Computed values

monoclinic Ba2CuCl6 (P2_1/c, no. 14) / r2SCAN+U+rVV10 / nearest neighbours (Cu–Cl): 2.29 Å / nearest neighbours (Ba–Cl): 3.10 Å
orthorhombic NaTa3O8 (Ibam, no. 72) / DFT-HSE06 / theoretical least direct gap: 4.44 eV / theoretical band gap with spin-orbit coupling: 4.26 eV
cubic HfAgAuZn (F-43m, no. 216) / DFT-r2SCAN / mean interband ε2 from 800 to 2500 nm: 28
K2OsCdH6 (P-3m1) / DFT-r2SCAN / energy above hull: 6 meV/atom / cohesive energy: 2.75 eV/atom / density: 4.09 g/cm³ / formation energy with spin-orbit coupling: -0.252 eV/atom
monoclinic Pb2(SO4)F2 (C2/c, no. 15), H interstitial (H_i) / r2SCAN with HSE06 band edges / transition level above valence band (+1/-1): 3.17 eV / transition level below conduction band (+1/-1): 1.88 eV
Ba2YScS5 (Cmc21), holes / HSE06 + spin-orbit coupling / Seebeck coefficient at 300 K (doping 1e+18 per cm³): 470 μV/K / Seebeck coefficient at 300 K (doping 1e+19 per cm³): 276 μV/K / Seebeck coefficient at 300 K (doping 1e+20 per cm³): 107 μV/K / Seebeck coefficient at 300 K (doping 1e+21 per cm³): 40 μV/K
YThFe4B4 (P4/mmm), no spin / DFT-r2SCAN / energy of formation: -0.3 eV per atom
trigonal ScAlTeO6 (P-31c, no. 163), electrons / HSE06 + spin-orbit coupling / Seebeck coefficient at 300 K (doping 1e+18 per cm³): -612 μV/K / Seebeck coefficient at 300 K (doping 1e+19 per cm³): -414 μV/K / Seebeck coefficient at 300 K (doping 1e+20 per cm³): -222 μV/K / Seebeck coefficient at 300 K (doping 1e+21 per cm³): -76 μV/K
monoclinic Pt4Ga3Ge (Pm, no. 6) / DFT-r2SCAN / states at the Fermi level per eV per atom of its element (Pt 5d): 0.18 / states at the Fermi level per eV per atom of its element (Ga 4s): 0.057 / states at the Fermi level per eV per atom of its element (Ga 4p): 0.31 / states at the Fermi level per eV per atom of its element (Ge 4s): 0.060 / states at the Fermi level per eV per atom of its element (Ge 4p): 0.39
orthorhombic Ag3PdF8 (C222, no. 21) / DFT-r2SCAN / states at the Fermi level per eV per atom of its element (Ag 4d): 1.16 / states at the Fermi level per eV per atom of its element (Pd 4d): 0.12 / states at the Fermi level per eV per atom of its element (F 2p): 0.23
Ca6GeO8 (Fm-3m), neutral Li interstitial, 30-atom cell / DFT (LDA) (remark: doubtful) / net spin moment of the cell: 0.230 μB / largest spin moment on one atom: 0.064 μB
cubic Cd3ZnTe4 (P-43m, no. 215), vanadium dopant on a Zn site / DFT-HSE06 / zero phonon line (electron capture at charge +1): 1.08 eV / relaxation energy (electron capture at charge +1): 0.31 eV / mean phonon energy (electron capture at charge +1): 16 meV / lower bound on the Huang Rhys factor (electron capture at charge +1): 19.1 / classical barrier to nonradiative capture (electron capture at charge +1): 0.48 eV / emission peak if radiative (electron capture at charge +1): 0.77 eV